Computed values

Task: estimate the r²SCAN+rVV10, quasi-harmonic to first order, at constant pressure, with the electrons' part, if any result for Al2O11Sn4 (space group P-1).
Answer: C_P (r²SCAN, T = 300 K) 303 J/(mol K)

Q: What does PBEsol give for MgTe (space group F-43m)?
A: The average linear thermal expansion coefficient at room temperature is 3.587 ppm/K, the average Grüneisen parameter at room temperature is 0.337, the molar heat capacity at constant pressure and 300 K is 47.00 J/(mol K) and the entropy at 298.15 K is 77.76 J/(mol K).
In the lab, MgTe (phase not stated) shows a standard entropy of 74.5 J/(mol K) (298 K).

Task: estimate the r²SCAN result for Fe6Sn23 (space group Fm-3m).
Answer: formation energy relative to the convex hull 239 meV per atom, cohesive energy of the solid 3.31 eV atom⁻¹, electronic DOS g(E_F) 0.55 per eV per atom, band-structure Sommerfeld coefficient γ_band 37.7 mJ/(mol K²), calculated density 7.62 g cm⁻³ and heat of formation with spin-orbit effects included 0.243 eV atom⁻¹

Task: estimate the r²SCAN result for TiVMoCo (space group P4mm).
Answer: formation energy relative to the convex hull 115 meV per atom, cohesive energy of the solid 5.08 eV atom⁻¹, electronic DOS g(E_F) 0.72 per eV per atom, band-structure Sommerfeld coefficient γ_band 6.76 mJ/(mol K²) and calculated density 7.58 g cm⁻³

Q: What does r²SCAN give for AgZn2Ga8 (space group P-1)?
A: The formation energy relative to the convex hull is 99 meV per atom, the cohesive energy of the solid is 2.51 eV atom⁻¹, the electronic DOS g(E_F) is 0.31 per eV per atom, the band-structure Sommerfeld coefficient γ_band is 8.0 mJ/(mol K²) and the calculated density is 6.84 g cm⁻³.

Task: estimate the r²SCAN result for Ba2F2Se2Zn (space group P-4m2).
Answer: constant-volume heat capacity at 50 K 61.6 J/(mol K), constant-volume heat capacity at 100 K 119.7 J/(mol K), constant-volume heat capacity at 200 K 156.1 J/(mol K), constant-volume heat capacity at 298 K 165.9 J/(mol K), constant-volume heat capacity at 600 K 172.2 J/(mol K) and constant-volume heat capacity at 1000 K 173.6 J/(mol K)

Task: estimate the r²SCAN result for TaNb2Se4 (space group C2/m).
Answer: formation energy relative to the convex hull 79 meV per atom, cohesive energy of the solid 5.31 eV atom⁻¹, electronic DOS g(E_F) 0.32 per eV per atom, band-structure Sommerfeld coefficient γ_band 5.25 mJ/(mol K²), calculated density 8.04 g cm⁻³ and heat of formation with spin-orbit effects included -0.885 eV atom⁻¹

Q: What does r²SCAN give for AgGa2Y2 (space group C2/m)?
A: The formation energy relative to the convex hull is 25 meV per atom, the cohesive energy of the solid is 3.98 eV atom⁻¹, the electronic DOS g(E_F) is 0.45 per eV per atom, the band-structure Sommerfeld coefficient γ_band is 5.30 mJ/(mol K²) and the calculated density is 6.37 g cm⁻³.

Task: estimate the r²SCAN result for La3Ni4Sn4 (space group Immm).
Answer: formation energy relative to the convex hull 34 meV per atom, cohesive energy of the solid 4.53 eV atom⁻¹, electronic DOS g(E_F) 0.74 per eV per atom, band-structure Sommerfeld coefficient γ_band 19.2 mJ/(mol K²), calculated density 7.47 g cm⁻³ and heat of formation with spin-orbit effects included -0.587 eV atom⁻¹

Task: estimate the r²SCAN result for MnPd4Au2 (space group P1).
Answer: formation energy relative to the convex hull 26 meV per atom, cohesive energy of the solid 4.03 eV atom⁻¹, electronic DOS g(E_F) 0.41 per eV per atom, band-structure Sommerfeld coefficient γ_band 6.72 mJ/(mol K²), calculated density 13.26 g cm⁻³ and heat of formation with spin-orbit effects included -0.257 eV atom⁻¹

Task: estimate the r²SCAN result for CuAl2.
Answer: (V_compound − V_elements)/V_elements -0.159 %, formation energy -46.2 kJ/mol and ΔE vs. competing phases 0.33 kJ/mol

Q: What does r²SCAN+rVV10 give for melt-quenched amorphous 74.7SiO2·20BaO·5.3P2O5 (remark: a learned potential made the glass)?
A: The phonon entropy S_ph (T = 300 K) is 2.03 k_B per atom and the zero-point vibrational energy (ZPVE) is 96.3 meV per atom.

Task: estimate the r²SCAN result for Ac2BiHO (space group I-4m2).
Answer: formation energy relative to the convex hull 1 meV per atom, cohesive energy of the solid 4.84 eV atom⁻¹, electronic DOS g(E_F) 0.03 per eV per atom, band-structure Sommerfeld coefficient γ_band 0.40 mJ/(mol K²), calculated density 9.25 g cm⁻³ and heat of formation with spin-orbit effects included -1.926 eV atom⁻¹

Q: What does r²SCAN give for AlSn3V12 (space group Pmmm)?
A: The formation energy relative to the convex hull is 33 meV per atom, the cohesive energy of the solid is 4.49 eV atom⁻¹, the electronic DOS g(E_F) is 0.64 per eV per atom, the band-structure Sommerfeld coefficient γ_band is 24.3 mJ/(mol K²), the calculated density is 6.69 g cm⁻³ and the heat of formation with spin-orbit effects included is -0.147 eV atom⁻¹.

Task: estimate the PBEsol+DMFT result for CsCl-type rhodium aluminide (RhAl) (+1% biaxial strain in the (111) plane).
Answer: γ_el 1.210 mJ/(mol K²)

Q: What does r²SCAN give for Ge3PPd4Sr2 (space group P-4m2)?
A: The formation energy relative to the convex hull is 50 meV per atom, the cohesive energy of the solid is 4.24 eV atom⁻¹, the electronic DOS g(E_F) is 0.41 per eV per atom, the band-structure Sommerfeld coefficient γ_band is 9.7 mJ/(mol K²) and the calculated density is 7.23 g cm⁻³.

Q: What does PBEsol+DMFT give for AlCoNiTa (space group F-43m) (1 + 1 superlattice)?
A: The γ_el is 12.888 mJ/(mol K²).

Task: estimate the r²SCAN result for Hf2TiC2 (space group C2/m).
Answer: formation energy relative to the convex hull 50 meV per atom, cohesive energy of the solid 7.40 eV atom⁻¹, electronic DOS g(E_F) 0.33 per eV per atom, band-structure Sommerfeld coefficient γ_band 3.90 mJ/(mol K²), calculated density 10.16 g cm⁻³ and heat of formation with spin-orbit effects included -0.871 eV atom⁻¹

Task: estimate the r²SCAN result for Al3Au8 (space group R-3c).
Answer: formation energy relative to the convex hull 0.0 meV per atom, cohesive energy of the solid 3.74 eV atom⁻¹, electronic DOS g(E_F) 0.17 per eV per atom, band-structure Sommerfeld coefficient γ_band 4.3 mJ/(mol K²), calculated density 14.93 g cm⁻³ and heat of formation with spin-orbit effects included -0.287 eV atom⁻¹

Q: What does r²SCAN give for amorphous W56N39Zr5 (remark: a learned potential made the glass)?
A: The phonon entropy S_ph (T = 300 K) is 3.09 k_B per atom and the zero-point vibrational energy (ZPVE) is 55.2 meV per atom.

Task: estimate the r²SCAN+U result for PbFeGe3O7(OH)2·H2O (space group P21/m).
Answer: lattice vibrational entropy at 50 K 27 J/(mol K), lattice vibrational entropy at 100 K 87 J/(mol K), lattice vibrational entropy at 200 K 215 J/(mol K), lattice vibrational entropy at 298 K 323 J/(mol K), lattice vibrational entropy at 600 K 570 J/(mol K) and lattice vibrational entropy at 1000 K 779 J/(mol K)

Q: What does r²SCAN+rVV10 give for Ag2ZnCl5 (space group C2/c)?
A: The formation energy relative to the convex hull is 77 meV per atom, the cohesive energy of the solid is 2.68 eV atom⁻¹, the electronic DOS g(E_F) is 0.53 per eV per atom, the band-structure Sommerfeld coefficient γ_band is 10.00 mJ/(mol K²) and the calculated density is 3.79 g cm⁻³.

Q: What does r²SCAN give for BaGe2NiPt (space group I-4m2)?
A: The formation energy relative to the convex hull is 100 meV per atom, the cohesive energy of the solid is 4.64 eV atom⁻¹, the electronic DOS g(E_F) is 0.57 per eV per atom, the band-structure Sommerfeld coefficient γ_band is 6.75 mJ/(mol K²), the calculated density is 8.29 g cm⁻³ and the heat of formation with spin-orbit effects included is -0.607 eV atom⁻¹.

Q: What does r²SCAN+rVV10 give for CdZnSe2 (space group P3m1)?
A: The lattice vibrational entropy at 50 K is 27.2 J/(mol K), the lattice vibrational entropy at 100 K is 65.2 J/(mol K), the lattice vibrational entropy at 200 K is 122.4 J/(mol K), the lattice vibrational entropy at 298 K is 159.6 J/(mol K), the lattice vibrational entropy at 600 K is 227.6 J/(mol K) and the lattice vibrational entropy at 1000 K is 278.4 J/(mol K).

Task: estimate the r²SCAN result for La3Mg3Sc2 (space group Immm).
Answer: formation energy relative to the convex hull 64 meV per atom, cohesive energy of the solid 3.15 eV atom⁻¹, electronic DOS g(E_F) 1.10 per eV per atom, band-structure Sommerfeld coefficient γ_band 20.72 mJ/(mol K²) and calculated density 4.07 g cm⁻³

Task: estimate the r²SCAN+rVV10 result for melt-quenched amorphous Ge24Sb43Te7Se26 (remark: a learned potential made the glass).
Answer: phonon entropy S_ph (T = 300 K) 5.29 k_B per atom and zero-point vibrational energy (ZPVE) 22.4 meV per atom

Q: What does r²SCAN give for Ta6Co16Ge7 (space group Fm-3m)?
A: The formation energy relative to the convex hull is 94 meV per atom, the cohesive energy of the solid is 5.40 eV atom⁻¹, the electronic DOS g(E_F) is 0.54 per eV per atom, the band-structure Sommerfeld coefficient γ_band is 37.1 mJ/(mol K²), the calculated density is 11.61 g cm⁻³ and the heat of formation with spin-orbit effects included is -0.209 eV atom⁻¹.

Q: What does r²SCAN give for Na3N (space group Pnma)?
A: The formation energy relative to the convex hull is 276 meV per atom, the cohesive energy of the solid is 1.78 eV atom⁻¹, the electronic DOS g(E_F) is 0.04 per eV per atom, the band-structure Sommerfeld coefficient γ_band is 0.32 mJ/(mol K²) and the calculated density is 1.94 g cm⁻³.

Task: estimate the r²SCAN+rVV10 result for Y6Bi3TeSe2 (space group C2/m).
Answer: formation energy relative to the convex hull 41 meV per atom, cohesive energy of the solid 4.96 eV atom⁻¹, electronic DOS g(E_F) 0.43 per eV per atom, band-structure Sommerfeld coefficient γ_band 12.0 mJ/(mol K²), calculated density 7.10 g cm⁻³ and heat of formation with spin-orbit effects included -1.477 eV atom⁻¹

Task: estimate the r²SCAN, harmonic, at constant volume result for CoHf2V3 (space group R-3m).
Answer: C_V(298 K) from r2SCAN harmonic phonons 139.2 J/(mol K)

Task: estimate the r²SCAN, harmonic result for RbSbTeO6 (space group Imma) (element: Rb).
Answer: upper bound over lower bound of the lowest forbidden phonon frequency range (DFT-r2SCAN, 1 if there is none) 1.21, DFT-r2SCAN zero point energy 68.5 meV per atom, S_vib(298 K, r2SCAN) 195.3 J/(mol K), mean vibration frequency of rubidium atoms with the r²SCAN meta-GGA 59 1/cm and ⟨F⟩_Rb (r²SCAN) 20 N/m

Task: estimate the r²SCAN result for Hf2ZrFe3 (space group P4/mmm).
Answer: formation energy relative to the convex hull 106 meV per atom, cohesive energy of the solid 5.50 eV atom⁻¹, electronic DOS g(E_F) 0.32 per eV per atom, band-structure Sommerfeld coefficient γ_band 4.50 mJ/(mol K²), calculated density 10.9 g cm⁻³ and heat of formation with spin-orbit effects included -0.103 eV atom⁻¹